Simulation summary

Compound	Space group	Method	Result
Mg₃RhCu₂In₃	P6̄2m	r2SCAN	unit cell volume 161.5 Å³; number of atoms in the cell 9
Pb₃GeO₈	P2	PET-OMat-S (machine-learned potential)	unit cell volume 157.4 Å³; number of atoms in the cell 12
EuIrGe3	I4mm	r2SCAN	unit cell volume (Z = 2) 197.0 Å³
CuPS₃	P4₂/mnm	PBEsol	unit cell volume (20 atoms) 407.9 Å³; volume per atom 20.40 Å³
cation-ordered rocksalt lithium orthoniobate	-	LDA	unit cell volume 569.4 Å³; number of formula units Z 8
chalcostibite copper antimony disulfide	Pnma	PBEsol	unit cell volume (16 atoms) 320.6 Å³
LaEuAl₂O₆	Fm3̄m	r2SCAN	unit cell volume 424.8 Å³; number of formula units Z 4
beryllium fluoride	I4₁32	r2SCAN	unit cell volume 841.7 Å³; number of formula units Z 12